DFT results

MgV2O6 (C2/m) by r²SCAN+rVV10 => cell volume 195.3 Å³, number of formula units Z 2
BiSb2As5Te6 (Pm) by GGA-PBEsol => volume of the unit cell 385.2 Å³, number of formula units Z 1, volume per atom 27.51 Å³
CsRu2P2 (Amm2) by r²SCAN+rVV10 => conventional cell volume (10 atoms) 239.1 Å³
In2AlSbAs2 (P3m1, trigonal) by MACE-MPA-0 (machine-learned potential) => volume of the conventional unit cell (Z = 1) 176.1 Å³
Ca6NiAs2 (P-62m) by r2SCAN meta-GGA => unit-cell volume 238.8 Å³, number of formula units Z 1, volume per atom 26.53 Å³
potassium indium oxide KInO2 (R3m, rhombohedral) by optB86b-vdW => unit cell volume (hexagonal axes) 176.7 Å³, number of formula units Z 3
Ga3AsP2O12 (C2) by CHGNet 0.3.0 (machine-learned potential) => cell volume 506.6 Å³, number of atoms in the cell 36
SbO(AsO4) (C2/c) by r2SCAN meta-GGA => unit cell volume (Z = 4) 375.8 Å³
titanium nickel platinum nitride Ti7Ni3Pt6N3 (Pm-3m, cubic) by GGA-PBEsol => conventional cell volume 477.3 Å³, number of formula units Z 2
WMoO4 (P-3m1) by PBE+D3(BJ) => volume of the conventional unit cell (12 atoms) 137.8 Å³
BaSbAs (Amm2, orthorhombic) by r2SCAN meta-GGA => unit cell volume (Z = 4) 393.1 Å³
indium aluminum nitride In2AlN3 (P3m1, trigonal) by HSE06 hybrid DFT => conventional cell volume (6 atoms) 82.45 Å³